Simulation summary

MgAlGe in P4/nmm, No. 129 by r2SCAN+rVV10 → density 3.72 g/cm³, energy above competing phases 132 meV/atom, cohesive energy 3.26 eV/atom, states at Fermi level 0.33 per eV per atom
La3CO2I3 in C2/m by r2SCAN+rVV10 → density 5.72 g/cm³, cohesive energy 5.77 eV/atom, states at Fermi level 0.096 per eV per atom
Cs2FeF5 in P4/mmm, No. 123 by r2SCAN+U → density 3.94 g/cm³, energy above competing phases -10 meV/atom
CrSeCl in Pmmn, No. 59 by r2SCAN+rVV10 → density 4.31 g/cm³, cohesive energy 3.75 eV/atom
cupric bromide (CuBr2) in Pbca, No. 61 by r2SCAN+rVV10 → density 5.21 g/cm³, energy above competing phases 121 meV/atom, cohesive energy 2.65 eV/atom; vs lab value: CuBr2 (C2/m): cohesive energy = 2.27 eV per atom (heats of formation); CuBr2 (monoclinic, C2/m): density = 4.77 g/cm³ (298 K)
cesium magnesium trichloride (CsMgCl3) in P63/mmc, No. 194 by r2SCAN+rVV10 → density 3.19 g/cm³, energy above competing phases -26 meV/atom, cohesive energy 3.66 eV/atom; vs lab value: density = 3.09 g/cm³ (hexagonal, CsNiCl3 type, single crystal, X-ray density)
Mg2ZnMn3O8 in C2/m, No. 12 by r²SCAN → density 4.56 g/cm³, cohesive energy 4.92 eV/atom
BaHfTe3 in Pnma, No. 62 by r2SCAN+rVV10 → density 6.98 g/cm³, energy above competing phases -2 meV/atom, cohesive energy 4.72 eV/atom